F6LiOs (space group R-3) was studied in HSE06 hybrid DFT, where its calculated electronic band gap equals 3.60 eV.
C7H7MgNO6 (space group C2/c) was studied in HSE06 hybrid DFT, where its calculated electronic band gap equals 4.91 eV.